r2SCAN + spin-orbit coupling run on Hf3ZrMn2 in P4/mmm finished: orbital moment of Mn for c-axis magnetisation = -0.040 μ_B, Mn orbital moment for magnetization along the a axis = -0.024 μ_B
r2SCAN + spin-orbit coupling run on KYCrCl6 in C2/c finished: m_L(Cr) with the spin axis along [1 0 −0.36] = -0.030 μ_B